crystal; symmetry; method; result
Au6Ca5Mg; Immm; r²SCAN; "unscreened plasma frequency 4.98 eV; vF,rms 5.78 ×10⁵ m/s; product of electrical resistivity ρ and carrier mean free path λ 13.4 ×10⁻¹⁶ Ω m²; lowest Drude plasma frequency 4.29 eV; max. plasma freq. 5.75 eV; product of bulk resistivity and mean free path (ρ0λ) along the optimal axis 10.8 ×10⁻¹⁶ Ω m²"
RuZr3; Immm; r²SCAN; "unscreened plasma frequency 4.23 eV; vF,rms 3.80 ×10⁵ m/s; product of electrical resistivity ρ and carrier mean free path λ 11.3 ×10⁻¹⁶ Ω m²; lowest Drude plasma frequency 3.77 eV; max. plasma freq. 4.60 eV; product of bulk resistivity and mean free path (ρ0λ) along the optimal axis 9.56 ×10⁻¹⁶ Ω m²"
ordered NiSeBr0.5Cl0.5; Pmm2; r2SCAN+rVV10; "unscreened plasma frequency 2.38 eV; vF,rms 3.49 ×10⁵ m/s; product of electrical resistivity ρ and carrier mean free path λ 34.4 ×10⁻¹⁶ Ω m²; lowest Drude plasma frequency 1.38 eV; max. plasma freq. 3.31 eV; product of bulk resistivity and mean free path (ρ0λ) along the optimal axis 22.9 ×10⁻¹⁶ Ω m²"
GaPtRuTi; I-4m2; r²SCAN; "unscreened plasma frequency 4.81 eV; vF,rms 7.08 ×10⁵ m/s; product of electrical resistivity ρ and carrier mean free path λ 15.1 ×10⁻¹⁶ Ω m²; lowest Drude plasma frequency 1.79 eV; max. plasma freq. 7.94 eV; product of bulk resistivity and mean free path (ρ0λ) along the optimal axis 5.60 ×10⁻¹⁶ Ω m²"
Cu2Sb2Y; Cmcm; r²SCAN; "unscreened plasma frequency 4.19 eV; vF,rms 7.78 ×10⁵ m/s; product of electrical resistivity ρ and carrier mean free path λ 24.6 ×10⁻¹⁶ Ω m²; lowest Drude plasma frequency 1.72 eV; max. plasma freq. 5.02 eV; product of bulk resistivity and mean free path (ρ0λ) along the optimal axis 17.8 ×10⁻¹⁶ Ω m²"
Ag4Ca2LaSr; R-3m; r²SCAN; "unscreened plasma frequency 4.06 eV; vF,rms 5.01 ×10⁵ m/s; product of electrical resistivity ρ and carrier mean free path λ 16.0 ×10⁻¹⁶ Ω m²; lowest Drude plasma frequency 3.94 eV; max. plasma freq. 4.11 eV; product of bulk resistivity and mean free path (ρ0λ) along the optimal axis 15.4 ×10⁻¹⁶ Ω m²"
MnRu2; Cmcm; r²SCAN; "unscreened plasma frequency 3.52 eV; vF,rms 2.83 ×10⁵ m/s; product of electrical resistivity ρ and carrier mean free path λ 12.2 ×10⁻¹⁶ Ω m²; lowest Drude plasma frequency 2.97 eV; max. plasma freq. 4.07 eV; product of bulk resistivity and mean free path (ρ0λ) along the optimal axis 9.31 ×10⁻¹⁶ Ω m²"
Hf2MoV3; R-3m; r²SCAN; "unscreened plasma frequency 3.41 eV; vF,rms 2.41 ×10⁵ m/s; product of electrical resistivity ρ and carrier mean free path λ 10.8 ×10⁻¹⁶ Ω m²; lowest Drude plasma frequency 3.22 eV; max. plasma freq. 3.75 eV; product of bulk resistivity and mean free path (ρ0λ) along the optimal axis 8.63 ×10⁻¹⁶ Ω m²"
Al2Pt2Y; I4/mmm; r²SCAN; "unscreened plasma frequency 6.18 eV; vF,rms 7.36 ×10⁵ m/s; product of electrical resistivity ρ and carrier mean free path λ 9.78 ×10⁻¹⁶ Ω m²; lowest Drude plasma frequency 5.02 eV; max. plasma freq. 6.68 eV; product of bulk resistivity and mean free path (ρ0λ) along the optimal axis 8.15 ×10⁻¹⁶ Ω m²"
La6As3TeS2; C2/m; r2SCAN+rVV10; "unscreened plasma frequency 3.68 eV; vF,rms 6.25 ×10⁵ m/s; product of electrical resistivity ρ and carrier mean free path λ 23.8 ×10⁻¹⁶ Ω m²; lowest Drude plasma frequency 3.48 eV; max. plasma freq. 4.01 eV; product of bulk resistivity and mean free path (ρ0λ) along the optimal axis 21.1 ×10⁻¹⁶ Ω m²"
K4Ag3Cl10; I4/mmm; r2SCAN+rVV10; "unscreened plasma frequency 2.51 eV; vF,rms 5.09 ×10⁵ m/s; product of electrical resistivity ρ and carrier mean free path λ 44.3 ×10⁻¹⁶ Ω m²; lowest Drude plasma frequency 0.29 eV; max. plasma freq. 3.07 eV; product of bulk resistivity and mean free path (ρ0λ) along the optimal axis 29.8 ×10⁻¹⁶ Ω m²"
Mg5Au4Bi; P4/mmm; r²SCAN; "unscreened plasma frequency 7.54 eV; vF,rms 11.9 ×10⁵ m/s; product of electrical resistivity ρ and carrier mean free path λ 10.7 ×10⁻¹⁶ Ω m²; lowest Drude plasma frequency 6.44 eV; max. plasma freq. 8.04 eV; product of bulk resistivity and mean free path (ρ0λ) along the optimal axis 9.80 ×10⁻¹⁶ Ω m²"
CoGaRhS4; P4122; r²SCAN; "unscreened plasma frequency 1.68 eV; vF,rms 2.60 ×10⁵ m/s; product of electrical resistivity ρ and carrier mean free path λ 50.1 ×10⁻¹⁶ Ω m²; lowest Drude plasma frequency 1.63 eV; max. plasma freq. 1.70 eV; product of bulk resistivity and mean free path (ρ0λ) along the optimal axis 46.5 ×10⁻¹⁶ Ω m²"
Mo4TiV3; P4/mmm; r²SCAN; "unscreened plasma frequency 7.34 eV; vF,rms 5.30 ×10⁵ m/s; product of electrical resistivity ρ and carrier mean free path λ 5.63 ×10⁻¹⁶ Ω m²; lowest Drude plasma frequency 7.24 eV; max. plasma freq. 7.54 eV; product of bulk resistivity and mean free path (ρ0λ) along the optimal axis 5.49 ×10⁻¹⁶ Ω m²"
AgMg5Pt2; Pbam; r²SCAN; "unscreened plasma frequency 5.51 eV; vF,rms 8.08 ×10⁵ m/s; product of electrical resistivity ρ and carrier mean free path λ 14.0 ×10⁻¹⁶ Ω m²; lowest Drude plasma frequency 5.26 eV; max. plasma freq. 5.88 eV; product of bulk resistivity and mean free path (ρ0λ) along the optimal axis 12.7 ×10⁻¹⁶ Ω m²"
Ni8Ga2Sb; C2/m; r²SCAN; "unscreened plasma frequency 4.20 eV; vF,rms 3.09 ×10⁵ m/s; product of electrical resistivity ρ and carrier mean free path λ 9.58 ×10⁻¹⁶ Ω m²; lowest Drude plasma frequency 3.98 eV; max. plasma freq. 4.50 eV; product of bulk resistivity and mean free path (ρ0λ) along the optimal axis 8.66 ×10⁻¹⁶ Ω m²"
LaScSn6; P4/mmm; r²SCAN; "unscreened plasma frequency 6.27 eV; vF,rms 8.37 ×10⁵ m/s; product of electrical resistivity ρ and carrier mean free path λ 11.4 ×10⁻¹⁶ Ω m²"
Pd3PtB2; Pm; r²SCAN; "unscreened plasma frequency 5.62 eV; vF,rms 7.64 ×10⁵ m/s; product of electrical resistivity ρ and carrier mean free path λ 12.6 ×10⁻¹⁶ Ω m²; lowest Drude plasma frequency 4.14 eV; max. plasma freq. 6.67 eV; product of bulk resistivity and mean free path (ρ0λ) along the optimal axis 8.30 ×10⁻¹⁶ Ω m²"
Na4PaPu3S8; R-3m; r²SCAN; "unscreened plasma frequency 0.33 eV; vF,rms 0.32 ×10⁵ m/s; product of electrical resistivity ρ and carrier mean free path λ 199 ×10⁻¹⁶ Ω m²; lowest Drude plasma frequency 0.25 eV; max. plasma freq. 0.36 eV; product of bulk resistivity and mean free path (ρ0λ) along the optimal axis 163 ×10⁻¹⁶ Ω m²"
Dy6Zn23; Fm-3m; r²SCAN; "unscreened plasma frequency 3.18 eV; vF,rms 4.57 ×10⁵ m/s; product of electrical resistivity ρ and carrier mean free path λ 24.4 ×10⁻¹⁶ Ω m²"
Cr5NiS8; P-1; r²SCAN; "unscreened plasma frequency 1.58 eV; vF,rms 2.67 ×10⁵ m/s; product of electrical resistivity ρ and carrier mean free path λ 55.9 ×10⁻¹⁶ Ω m²; lowest Drude plasma frequency 1.13 eV; max. plasma freq. 1.89 eV; product of bulk resistivity and mean free path (ρ0λ) along the optimal axis 40.4 ×10⁻¹⁶ Ω m²"
B3CuIr4; Pmmm; r²SCAN; "unscreened plasma frequency 5.30 eV; vF,rms 6.18 ×10⁵ m/s; product of electrical resistivity ρ and carrier mean free path λ 11.6 ×10⁻¹⁶ Ω m²; lowest Drude plasma frequency 2.67 eV; max. plasma freq. 6.58 eV; product of bulk resistivity and mean free path (ρ0λ) along the optimal axis 7.60 ×10⁻¹⁶ Ω m²"
Au2Bi2Mg5; Cmce; r²SCAN; "unscreened plasma frequency 3.46 eV; vF,rms 5.66 ×10⁵ m/s; product of electrical resistivity ρ and carrier mean free path λ 25.4 ×10⁻¹⁶ Ω m²; lowest Drude plasma frequency 3.26 eV; max. plasma freq. 3.76 eV; product of bulk resistivity and mean free path (ρ0λ) along the optimal axis 23.1 ×10⁻¹⁶ Ω m²"
CoGa2Ta6; P-62m; r²SCAN; "unscreened plasma frequency 3.68 eV; vF,rms 4.00 ×10⁵ m/s; product of electrical resistivity ρ and carrier mean free path λ 15.6 ×10⁻¹⁶ Ω m²; lowest Drude plasma frequency 2.04 eV; max. plasma freq. 5.68 eV; product of bulk resistivity and mean free path (ρ0λ) along the optimal axis 6.70 ×10⁻¹⁶ Ω m²"
La4Si7; C2/m; r²SCAN; "unscreened plasma frequency 3.11 eV; vF,rms 4.34 ×10⁵ m/s; product of electrical resistivity ρ and carrier mean free path λ 23.9 ×10⁻¹⁶ Ω m²; lowest Drude plasma frequency 2.07 eV; max. plasma freq. 3.77 eV; product of bulk resistivity and mean free path (ρ0λ) along the optimal axis 16.5 ×10⁻¹⁶ Ω m²"
GaPuRh; P-62m; r²SCAN; "unscreened plasma frequency 1.29 eV; vF,rms 1.08 ×10⁵ m/s; product of electrical resistivity ρ and carrier mean free path λ 36.6 ×10⁻¹⁶ Ω m²; lowest Drude plasma frequency 1.26 eV; max. plasma freq. 1.35 eV; product of bulk resistivity and mean free path (ρ0λ) along the optimal axis 36.3 ×10⁻¹⁶ Ω m²"
Ca2Pd3Sn4Zn; P-4m2; r²SCAN; "unscreened plasma frequency 5.28 eV; vF,rms 7.56 ×10⁵ m/s; product of electrical resistivity ρ and carrier mean free path λ 13.8 ×10⁻¹⁶ Ω m²; lowest Drude plasma frequency 4.55 eV; max. plasma freq. 5.61 eV; product of bulk resistivity and mean free path (ρ0λ) along the optimal axis 11.8 ×10⁻¹⁶ Ω m²"
Al5BaY4; P4/mmm; r²SCAN; "unscreened plasma frequency 3.30 eV; vF,rms 4.88 ×10⁵ m/s; product of electrical resistivity ρ and carrier mean free path λ 24.2 ×10⁻¹⁶ Ω m²; lowest Drude plasma frequency 1.94 eV; max. plasma freq. 3.80 eV; product of bulk resistivity and mean free path (ρ0λ) along the optimal axis 17.8 ×10⁻¹⁶ Ω m²"
B4CaGa3O12; R32; r²SCAN; "unscreened plasma frequency 0.60 eV; vF,rms 0.86 ×10⁵ m/s; product of electrical resistivity ρ and carrier mean free path λ 132 ×10⁻¹⁶ Ω m²; lowest Drude plasma frequency 0.34 eV; max. plasma freq. 0.69 eV; product of bulk resistivity and mean free path (ρ0λ) along the optimal axis 100 ×10⁻¹⁶ Ω m²"
MgPdPtY; F-43m; r²SCAN; "unscreened plasma frequency 6.13 eV; vF,rms 7.39 ×10⁵ m/s; product of electrical resistivity ρ and carrier mean free path λ 10.2 ×10⁻¹⁶ Ω m²"
Ba2PtSr6; Fm-3m; r²SCAN; "unscreened plasma frequency 1.78 eV; vF,rms 3.02 ×10⁵ m/s; product of electrical resistivity ρ and carrier mean free path λ 52.0 ×10⁻¹⁶ Ω m²; charge-current spin polarization Pj 0.0 %"
ordered Mg7Ga0.5Al0.5; P-6m2; r²SCAN; "unscreened plasma frequency 5.79 eV; vF,rms 8.69 ×10⁵ m/s; product of electrical resistivity ρ and carrier mean free path λ 13.4 ×10⁻¹⁶ Ω m²; lowest Drude plasma frequency 5.69 eV; max. plasma freq. 5.98 eV; product of bulk resistivity and mean free path (ρ0λ) along the optimal axis 12.5 ×10⁻¹⁶ Ω m²"